Simulation summary

CoRh2GeO6 (space group R3)
functional: r²SCAN+U
mean spins with what they induce (Co): 3 μB

Fr2NaCdF6 (space group Fm-3m)
functional: r2SCAN
mean spins with what they induce (Cd): 0.29 μB
mean spins with what they induce (F): 0.12 μB

RbKVCl6 (space group C2)
functional: r²SCAN+U+rVV10
mean spins with what they induce (V): 1 μB

ZrMnSi (space group P-62m)
functional: r2SCAN
mean spins with what they induce (Mn): 2.67 μB

LiMgVF6 (space group P42nm)
functional: r²SCAN+U
mean spins with what they induce (V): 2 μB

BiMnF5 (space group C2/c)
functional: r²SCAN+U
mean spins with what they induce (Mn): 5 μB

ReCl6 (rhenium hexachloride) (space group R-3)
functional: r2SCAN
mean spins with what they induce (Re): 0.99 μB

EuTiF6 (space group Fm-3m)
functional: r²SCAN+U
mean spins with what they induce (Eu): 6.99 μB